Simulation summary

DFT (r2SCAN) run on HfZrMnIr (#216) finished: energy above hull = 94 meV/atom, cohesive energy = 6.15 eV/atom, states at Fermi level = 0.19 per eV per atom, unenhanced Sommerfeld coefficient = 1.76 mJ/(mol K²), density = 12.83 g/cm³, formation energy with spin-orbit coupling = -0.554 eV/atom
DFT (r2SCAN) run on BaIrSi2 (#20) finished: energy above hull = 26 meV/atom, cohesive energy = 5.37 eV/atom, states at Fermi level = 0.38 per eV per atom, unenhanced Sommerfeld coefficient = 3.56 mJ/(mol K²), density = 7.85 g/cm³, formation energy with spin-orbit coupling = -0.735 eV/atom